First-principles data

| Crystal | Symmetry | Case | Method | Remark | Result |
|---|---|---|---|---|---|
| Y2AlTe | Cmcm, No. 63 | - | r2SCAN, harmonic, at constant volume | - | harmonic heat capacity C_V at 298 K (r2SCAN) 94.8 J/(mol K) |
| NbIrCuAl | P4_2/mmc, No. 131 | - | PBEsol+DMFT | - | electronic heat capacity coefficient 6.380 mJ/(mol K²) |
| LiCaSb | Pnma, No. 62 | - | DFT (r2SCAN) | - | phonon contribution to the entropy (T = 50 K) 10.2 J/(mol K); phonon contribution to the entropy (T = 100 K) 33.0 J/(mol K); phonon contribution to the entropy (T = 200 K) 70.5 J/(mol K); phonon contribution to the entropy (T = 298 K) 96.9 J/(mol K); phonon contribution to the entropy (T = 600 K) 147.0 J/(mol K); phonon contribution to the entropy (T = 1000 K) 184.5 J/(mol K) |
| Ti2NbIr | Ama2 | - | DFT (r2SCAN) | - | energy above hull (E_hull) 0.0 meV per atom; cohesive energy 6.33 eV per atom; N(E_F) 0.77 per eV per atom; bare electronic specific heat coefficient γ 7.28 mJ/(mol K²); calculated density 9.84 g/cm^3; spin-orbit-corrected formation energy per atom -0.606 eV per atom |
| Ta2Se | P4/nmm, No. 129 | - | r2SCAN+rVV10, harmonic | - | ω_upper/ω_lower of the lowest phonon gap (r2SCAN, 1 if none) 1; r2SCAN ZPE 27.0 meV per atom; harmonic vibrational entropy at 298 K from r2SCAN 107.4 J/(mol K) |
| LiRuNiGa | F-43m | - | PBEsol+DMFT | - | electronic heat capacity coefficient 8.812 mJ/(mol K²) |
| Sc4AgAl3 | Pmmm, No. 47 | - | DFT (r2SCAN) | - | energy above hull (E_hull) 10 meV per atom; cohesive energy 4.14 eV per atom; N(E_F) 0.66 per eV per atom; bare electronic specific heat coefficient γ 12.40 mJ/(mol K²); calculated density 3.92 g/cm^3 |
| LaPd2In4 | Pnma, No. 62 | - | DFT (r2SCAN) | - | energy above hull (E_hull) 0.0 meV per atom; cohesive energy 3.79 eV per atom; N(E_F) 0.37 per eV per atom; bare electronic specific heat coefficient γ 6.09 mJ/(mol K²); calculated density 8.66 g/cm^3 |
| Ca3Mn2Si3O12 | I41/a | - | r2SCAN+U | - | phonon contribution to the entropy (T = 50 K) 10 J/(mol K); phonon contribution to the entropy (T = 100 K) 54 J/(mol K); phonon contribution to the entropy (T = 200 K) 180 J/(mol K); phonon contribution to the entropy (T = 298 K) 302 J/(mol K); phonon contribution to the entropy (T = 600 K) 584 J/(mol K); phonon contribution to the entropy (T = 1000 K) 820 J/(mol K) |
| Ba2Ag3Al | Fmmm, No. 69 | - | DFT (r2SCAN) | - | energy above hull (E_hull) 63 meV per atom; cohesive energy 2.94 eV per atom; N(E_F) 0.70 per eV per atom; bare electronic specific heat coefficient γ 9.90 mJ/(mol K²); calculated density 5.71 g/cm^3 |
| Rh2Co3 | I4/mmm, No. 139 | P = 2 GPa | PBEsol+DMFT | - | electronic heat capacity coefficient 60.55 mJ/(mol K²) |
| non-crystalline Si88H12 (mass density 2.144 g cm⁻³) | - | - | r2SCAN+rVV10 | a learned potential made the glass | vibrational entropy at 300 K 2.30 k_B per atom; zero-point energy (ZPE) 75.6 meV per atom |
| Sr2LaY | P4mm, No. 99 | - | DFT (r2SCAN) | - | energy above hull (E_hull) 99 meV per atom; cohesive energy 2.81 eV per atom; N(E_F) 0.74 per eV per atom; bare electronic specific heat coefficient γ 6.96 mJ/(mol K²); calculated density 3.72 g/cm^3 |
| AlGe | Imm2, No. 44 | - | DFT (r2SCAN) | - | energy above hull (E_hull) 70 meV per atom; cohesive energy 3.67 eV per atom; N(E_F) 0.19 per eV per atom; bare electronic specific heat coefficient γ 0.90 mJ/(mol K²); calculated density 3.82 g/cm^3 |
| Y2Rh2Sn | C2/c | - | DFT (r2SCAN) | - | energy above hull (E_hull) 11 meV per atom; cohesive energy 5.39 eV per atom; N(E_F) 0.70 per eV per atom; bare electronic specific heat coefficient γ 8.25 mJ/(mol K²); calculated density 7.83 g/cm^3; spin-orbit-corrected formation energy per atom -0.907 eV per atom |
| CaTaRu2 | P4/mmm, No. 123 | - | DFT (r2SCAN) | - | energy above hull (E_hull) 56 meV per atom; cohesive energy 5.87 eV per atom; N(E_F) 0.40 per eV per atom; bare electronic specific heat coefficient γ 3.76 mJ/(mol K²); calculated density 10.03 g/cm^3; spin-orbit-corrected formation energy per atom -0.215 eV per atom |
| LaNi | Cmcm, No. 63 | temperature: 1100, phases: both | DFT (r2SCAN) | - | ΔH_fus at 1100 K (AIMD) 19.4 kJ/mol; ΔV/V_s (solid → liquid, 1100 K, AIMD) 1.9 %; AIMD melt density at 1100 K 6.72 g/cm^3; atom-averaged self-diffusivity in the molten state at 1100 K from first-principles molecular dynamics 1.9 10⁻⁵ cm²/s; AIMD DOS at E_F of the melt at 1100 K 0.87 per eV and atom; V_cryst (AIMD, 1100 K) 23.97 Å³ per atom |
| CoIrSb2 | P-3m1, No. 164 | - | DFT (r2SCAN) | - | energy above hull (E_hull) 179 meV per atom; cohesive energy 4.38 eV per atom; N(E_F) 0.48 per eV per atom; bare electronic specific heat coefficient γ 4.56 mJ/(mol K²); calculated density 11.31 g/cm^3; spin-orbit-corrected formation energy per atom -0.134 eV per atom |
| VReS4 | Cm | at 4 GPa | PBEsol+DMFT | - | electronic heat capacity coefficient 6.288 mJ/(mol K²) |
| Ba6SeS5 | C2/m, No. 12 | - | r2SCAN+rVV10 | - | phonon contribution to the entropy (T = 50 K) 68 J/(mol K); phonon contribution to the entropy (T = 100 K) 191 J/(mol K); phonon contribution to the entropy (T = 200 K) 368 J/(mol K); phonon contribution to the entropy (T = 298 K) 481 J/(mol K); phonon contribution to the entropy (T = 600 K) 686 J/(mol K); phonon contribution to the entropy (T = 1000 K) 839 J/(mol K) |
| Mg3MnO2(BO3)2 | C2/m, No. 12 | - | r2SCAN+U | - | C_V at 50 K 10 J/(mol K); C_V at 100 K 57 J/(mol K); C_V at 200 K 161 J/(mol K); C_V at 298 K 223 J/(mol K); C_V at 600 K 301 J/(mol K); C_V at 1000 K 329 J/(mol K) |
| Y2ZrInN | P4/mmm | - | DFT (r2SCAN) | - | energy above hull (E_hull) 65 meV per atom; cohesive energy 5.30 eV per atom; N(E_F) 0.38 per eV per atom; bare electronic specific heat coefficient γ 4.55 mJ/(mol K²); calculated density 6.31 g/cm^3 |
| Ca3Rh9Sn3Si2 | P-62m, No. 189 | - | DFT (r2SCAN) | - | energy above hull (E_hull) 0.0 meV per atom; cohesive energy 5.11 eV per atom; N(E_F) 0.36 per eV per atom; bare electronic specific heat coefficient γ 14.4 mJ/(mol K²); calculated density 8.44 g/cm^3; spin-orbit-corrected formation energy per atom -0.731 eV per atom |
| Y6Zn2Bi | Immm, No. 71 | - | DFT (r2SCAN) | - | energy above hull (E_hull) 72 meV per atom; cohesive energy 3.70 eV per atom; N(E_F) 0.62 per eV per atom; bare electronic specific heat coefficient γ 13.23 mJ/(mol K²); calculated density 5.73 g/cm^3; spin-orbit-corrected formation energy per atom -0.362 eV per atom |